DFT-HSE06 gives tetragonal MgZrZn [P4/nmm, No. 129] ((001) in-plane biaxial strain of +3.6%, no out-of-plane cell relaxation) a near-Fermi-level density of states (DOS, window half-width ≈ 0.2 eV) of 0.532 states/eV per atom, an E(ε) − E(0) of 22.54 meV/atom and a direction-averaged in-plane stress σ_ip (positive for tension) of 4.175 GPa.
DFT-r2SCAN gives cubic Mn2NbAl [Fm-3m, No. 225] (remark: metallic, and in good metals electrons carry most of the heat) a bulk/shear modulus ratio of 1.61, a longitudinal sound velocity v_L of 5.43 km s⁻¹, a transverse speed of sound of 3.17 km s⁻¹, a Debye sound velocity v_D of 3.51 km s⁻¹, a Debye temperature T_D of 424 K and a κ_min of 1.1 W/m-K.
SevenNet-l3i5 (machine-learned potential) gives orthorhombic MgLu3O [Pmmm, No. 47] (remark: doubtful: it relaxed to a cell whose proportions differ from the given one's by over 8%) an incompressibility of 83 GPa.
PBEsol+DMFT predicts that rhombohedral GeVTe3 [R-3, No. 148] (at the lattice parameters of GeCrTe3) has a largest persistent d-electron local moment in the paramagnet of 2.645 μ_B and a largest equal-time local magnetic moment of any d shell of 2.967 μ_B.
DFT-r2SCAN predicts that Zr3Rh2PdIn2Al [Amm2] has an electron occupation of the 4d subshell per zirconium atom of 2.9, an occupied Zr 4d band center relative to the Fermi level of -2.26 eV, an electron occupation of the 4d subshell per rhodium atom of 8.3, an occupied Rh 4d band center relative to the Fermi level of -2.79 eV, an electron occupation of the 4d subshell per palladium atom of 9.3 and an occupied Pd 4d band center relative to the Fermi level of -3.79 eV.
DFT-r2SCAN gives orthorhombic CaZr4N5 [Immm, No. 71] (remark: metallic, and in good metals electrons carry most of the heat) a bulk/shear modulus ratio of 1.43, a longitudinal sound velocity v_L of 8.34 km s⁻¹, a transverse speed of sound of 5.02 km s⁻¹, a Debye sound velocity v_D of 5.55 km s⁻¹, a Debye temperature T_D of 714 K and a κ_min of 1.9 W/m-K.
DFT-r2SCAN predicts that RbCrUO6(OH)·H2O [P21/c] has an average on-site force constant of Rb of 26 N/m, an average on-site force constant of Cr of 991 N/m, an average on-site force constant of U of 729 N/m, an average on-site force constant of O of 304 N/m and an average on-site force constant of H of 273 N/m.
DFT-r2SCAN predicts that tetragonal ZnRuSbO6 [P42nm, No. 102] (T/K = 600) has a heat-carrier mean free path (median) of 24 nm, a median phonon group velocity (heat-carrying modes) of 3.5 km s⁻¹ and a κ-weighted median phonon relaxation time of 6.0 ps.
r2SCAN+rVV10 gives a (0001) slab of trigonal Ba7Nb4MoO20 [P3m1, No. 156] (remark: may be polar) a surface energy γ of 1.1 J/m².
DFT-r2SCAN predicts that a (110) slab of tetragonal ZnGa2GeN4 [I-42m, No. 121] (terminated by ZnGeN2 over N and, on the other side, terminated by N over 2 Ga) has an average surface formation energy of 1.99 J/m², an occupied surface-state level above the bulk VBM of 0.19 eV and an isotropic part of the mean tensile surface stress of -0.4 N/m.
r2SCAN+U predicts that BaYPuO6 [P-31c] has an electron occupation of the 5p subshell per barium atom of 5.9, a barycentre of the filled part of the Ba 5p band referenced to the valence band edge E_v of -10.20 eV, an electron occupation of the 4d subshell per yttrium atom of 1.1, a barycentre of the filled part of the Y 4d band referenced to the valence band edge E_v of -2.16 eV, an electron occupation of the 6d subshell per plutonium atom of 1.6 and a barycentre of the filled part of the Pu 6d band referenced to the valence band edge E_v of -3.04 eV.
r2SCAN+rVV10 gives a (001) slab of tetragonal MgHg2Cd2Te5 [I-4m2, No. 119] (terminated by half a layer of Hg over Te and Hg, from the bulk band edges) a surface electron affinity of 4.5 eV.